{"formula": "cubic cesium lithium tungstate (CsLiWO₄)", "sg": "#216", "xc": "GGA-PBE", "total magnetic moment [μB per formula unit]": 0.00}
{"formula": "monoclinic HfRbAsS", "sg": "#14", "xc": "r²SCAN", "net magnetic moment [μB per formula unit]": 0.00}
{"formula": "Mn6NiZnSn", "sg": "Imm2", "xc": "r²SCAN", "net moment [μB/formula unit]": 0.00}
{"formula": "monoclinic SnGeOF₂", "sg": "#12", "xc": "rev-vdW-DF2", "total magnetic moment [μB per formula unit]": 0.00}
{"formula": "monoclinic IrPtBa₂O₆", "sg": "#12", "xc": "r²SCAN", "magnetic moment [μB per formula unit]": 0.00}
{"formula": "monoclinic RuCoBa₂O₆", "sg": "#8", "xc": "r2SCAN+U", "magnetic moment per formula unit [μB]": 3.67}
{"formula": "orthorhombic barium vanadium sulfide", "sg": "#36", "xc": "r²SCAN", "remark": "the magnetic order is undecided", "total spin moment [μB per formula unit]": 0.00}
{"formula": "rhombohedral SrHfB₂O₆", "sg": "#146", "xc": "PBE0", "magnetic moment per formula unit [μB]": 0.00}
{"formula": "orthorhombic Ni₄U₃Si₄", "sg": "#71", "xc": "r²SCAN", "magnetic moment [μB/formula unit]": 0.00}
{"formula": "Bi2Ga4O8(O2)", "sg": "Pnma", "xc": "r2SCAN+rVV10", "total magnetic moment per formula unit [μB]": 0.00}
{"formula": "CaAlBi", "sg": "I4/mmm", "xc": "r2SCAN+rVV10", "total spin moment [μB/formula unit]": 0.00}
{"formula": "NaMgGaF6", "sg": "R3", "xc": "r2SCAN+U", "total spin moment per formula unit [μB]": 0.00}